Simulation summary

Task: estimate the DFT (r2SCAN) result for La₄Ni₂N in C2/m.
Answer: energy above hull 50 meV/atom, cohesive energy 4.82 eV/atom, states at Fermi level 0.83 per eV per atom, unenhanced Sommerfeld coefficient 13.72 mJ/(mol K²) and density 6.94 g/cm³

Task: estimate the DFT (r2SCAN) result for Hf₃Cu₄Ga₂ in C2/m.
Answer: energy above hull 54 meV/atom, cohesive energy 4.80 eV/atom, states at Fermi level 0.52 per eV per atom, unenhanced Sommerfeld coefficient 11.07 mJ/(mol K²), density 10.91 g/cm³ and formation energy with spin-orbit coupling -0.316 eV/atom